Calculated properties

At the r2SCAN level, KBi(NO3)Cl3 in #14 shows a K/G of 2.26, a longitudinal sound velocity vL of 2.90 km s⁻¹, a transverse wave speed cT of 1.53 km s⁻¹, a mean sound speed of 1.71 km s⁻¹, a Debye temp. of 186 K and a lower limit of lattice thermal conductivity of 0.44 W/m-K. At the HSE06 level, Cu4LiAl in #12 shows a volume of 12.5 Å³/atom. According to r2SCAN+rVV10, amorphous Si51B32Al17 oxynitride with 9% N (remark: a learned potential made the glass) has a density of 2.250 g/cm³, a Young's modulus E of 66.242 GPa, a mean cation coordination number of 3.661, a bond length averaged over all bonds of 1.588 Å and an energy of formation from the elements of -2.648 eV/atom. According to r2SCAN, Ta2RhSi2 in #12 has an imaginary part of the dielectric constant due to interband transitions at 3 eV of 18 and an imaginary part of the dielectric constant due to interband transitions at 5 eV of 11.